Calculated properties

| compound | space group | case | method | remark | result |
|---|---|---|---|---|---|
| Y₂CoNiB₂N₂ | P4̄m2 | neutral cobalt self-interstitial, 32-atom host supercell, chemical potentials taken from the elemental phases | r2SCAN | doubtful | formation energy 4.8 eV |
| HgInPSe | R3m | - | PBEsol+D3(BJ) | doubtful: it includes the strain energy of another functional's geometry | formation energy -0.2 eV/atom |
| AgNbO₃/NaSbO₃ interface (substrate: NaTa₀.₅Sb₀.₅O₃(001)) | - | - | a dielectric-dependent hybrid + spin-orbit coupling | - | hole barrier from the first layer into the second 1.87 eV; calculated first layer's gap 2.03 eV; calculated second layer's gap 3.66 eV |
| P4₂/mnm TiO₂(110) with an I4/mmm BaO₂(110) overlayer | - | - | r2SCAN+rVV10 | - | work of separation 0.51 J/m²; shortest distance across 2.75 Å; interface dipole -1.79 eV |
| ordered W₀.₅Mo₀.₅ | P2₁/m | - | r2SCAN | - | field gradient Vzz (W) 2.06 ×10²¹ V/m²; field gradient's asymmetry (W) 0.68; field gradient Vzz (Mo) -0.88 ×10²¹ V/m²; field gradient's asymmetry (Mo) 0.75; quadrupole coupling size (Mo) 0.467 MHz; highest NQR line (Mo) 0.129 MHz |
| AgSnO(PO₄) | C2/c | - | r2SCAN | - | nearest neighbours (P–O) 1.54 Å; nearest neighbours (Sn–O) 1.95 Å; nearest neighbours (Ag–O) 2.23 Å |
| TaRuGe | P6̄m2 | - | r2SCAN | - | calculated band gap 0.0 eV |
| SrPt₄B₄ | I4/m | - | r2SCAN | - | plasma frequency 3.67 eV; rms Fermi velocity 5.85 ×10⁵ m/s; resistivity times mean free path 22.0 ×10⁻¹⁶ Ω m²; lowest plasma frequency 2.98 eV; highest plasma frequency 4.77 eV; resistivity times mean free path along best axis 13.6 ×10⁻¹⁶ Ω m² |
| IrSF | P3m1 | - | r2SCAN + spin-orbit coupling | The undoped crystal's own electrons and holes change the coefficient by 10 μV/K or more up to 10¹⁸ per cm³ at 900 K, and the second set's often at heavier doping and lower temperature too. Those values hang on the gap, and on giving electrons and holes the same relaxation time. r2SCAN usually makes a gap too narrow. HSE06 gives these bands a gap of 1.90 eV | undoped Seebeck coefficient (a, 600 K) -172 μV/K; undoped Seebeck coefficient (a, 900 K) -102 μV/K; undoped Seebeck coefficient (c, 600 K) 351 μV/K; undoped Seebeck coefficient (c, 900 K) 181 μV/K |
| Na4Zn2GeSi | Amm2 | - | r2SCAN | - | permittivity at 633 nm (ε1) 20; permittivity at 633 nm (ε2) 14 |
| SrBi₂S₄ | Cmcm | - | LDA | doubtful | hole mass (harmonic mean over directions) 0.320 m_e |
| Ba2LuRuO6 | P4/mmm | - | PBEsol+DMFT | - | largest lasting moment of a d shell in the paramagnet 2.297 μB; largest instantaneous moment of a d shell 2.636 μB |